At the r²SCAN level, the (1 1 1) B1 Co2 surface (space group Fddd, no. 70) (outermost layer Co, subsurface 2 Co) shows a surface energy of 2.87 J/m².

According to PET-OMat-S (machine-learned potential), the (101̄1) Si3 Yb5 surface (space group P6₃/mcm, no. 193) (thickness t = 9.5 Å) has a surface energy of 1.27 J/m².

At the r²SCAN level, the (1 0 5) O2 Te1 Y2 surface (space group I4/mmm, no. 139) shows a surface energy of 0.83 J/m².

According to r²SCAN, the (1 1 0) Ag1 O2 Sr1 surface (space group C2/m, no. 12) (thickness t = 8.6 Å) has a surface energy of 1.33 J/m².

At the r²SCAN level, the (11-1) surface of β-SbO2 (space group C2/c) (ending in O (out of SbO) over Sb (out of SbO) and O) shows a surface energy of 0.70 J/m².

At the r²SCAN level, the (100) surface of TlGaSi2O6 (space group P1) (remark: may be polar) shows a surface energy of 0.97 J/m².

According to r2SCAN+rVV10, the (101) surface of BaSc2Bi2S (space group P4/mmm) (ending in half a plane of ScS over Bi) has a surface energy of 0.64 J/m².

According to r²SCAN, the (0 1 0) Li2 O5 Si2 surface (space group Ccc2, no. 37) has a surface energy of 0.49 J/m².

At the r2SCAN+rVV10 level, the (0 0 1) S4 Tl2 Zn3 surface (space group Ibam, no. 72) (remark: may be polar) shows a surface energy of 0.85 J/m².

According to r2SCAN+U, the (010) surface of VSiO3 (space group C2/c) has a surface energy of 1.35 J/m².

At the r²SCAN level, the (0 0 1) Ga2 Ge3 Mg3 surface (space group Pnma, no. 62) (alternative termination) shows a surface energy of 0.69 J/m².

At the r²SCAN level, the (0 1 0) B8 P8 Si15 Ta1 surface (space group C2, no. 5) (remark: may be polar) shows a surface energy of 1.58 J/m².

According to r²SCAN, the (001) surface of Cu2BeGeSe4 (space group I-42m) has a surface energy of 0.48 J/m².

According to r²SCAN, the (1 1 0) PtSn4-type IrSn₄ surface (outermost layer Sn, subsurface Sn and Ir) has a surface energy of 0.78 J/m².

At the r2SCAN+D3(BJ)-ATM level, the (1 1 0) Ga2 N1 P1 surface (space group Pmc2₁, no. 26) (thickness t = 6.1 Å) shows a surface energy of 0.90 J/m².

According to r²SCAN, the (112) surface of Ag2BiZn2GaTe2O12 (space group I41/acd) has a surface energy of 1.09 J/m².